When ordered Zr0.5Ti0.5S2 (No. 74) is calculated with SCAN (remark: doubtful: it includes the strain energy of another functional's geometry), the alloy formation enthalpy from the Fd-3m parent compounds TiS2 and ZrS2 is 13.24 meV per atom.